1. rhombohedral Sc3RhPt3 in R-3, no. 148: r²SCAN field gradient Vzz (Sc) -1.94 ×10²¹ V/m², field gradient's asymmetry (Sc) 0.49, quadrupole coupling size (Sc) 10.3 MHz, highest NQR line (Sc) 2.16 MHz
2. K2TiS3 in C2/c: r2SCAN+rVV10 calculated band gap 1.43 eV
3. monoclinic Ba2Cu2Al3 in C2/m, no. 12: r²SCAN volume 23.4 Å³ per atom
4. monoclinic ScTa2S6 in C2/m, no. 12: r2SCAN+rVV10 shear modulus 29 GPa, Young's modulus 70 GPa